First-principles data

r²SCAN+U run on angelellite (Fe4O3(AsO4)2), (10-2) facet, terminated by O over O, from the bulk band edges finished: surface electron affinity (EA) = 5.03 eV
r²SCAN + SOC run on brannerite-type CdV2O6 [C2/m, No. 12], p-type conduction finished: Seebeck coefficient α for a doping density of 1e+18/cm³ at 300 K = 614 μV/K, Seebeck coefficient α for a doping density of 1e+19/cm³ at 300 K = 416 μV/K, Seebeck coefficient α for a doping density of 1e+20/cm³ at 300 K = 227 μV/K, Seebeck coefficient α for a doping density of 1e+21/cm³ at 300 K = 93 μV/K